Compound & Space group & Theory & Result \\
\hline
Sr2Zn4InGaGe2 & Amm2 & r²SCAN & volume of the conventional unit cell 420.2 Å³; number of atoms in the cell 20; volume per atom 21.01 Å³ \\
Cs2CdSeSO6 & R3m & PBEsol & conventional cell volume (hexagonal axes, 33 atoms) 591.0 Å³; volume per atom 17.91 Å³ \\